First-principles data

r2SCAN meta-GGA run on delta′-LiAl3 in Pm-3m, #221 finished: total spin moment = 0.00 μB per formula unit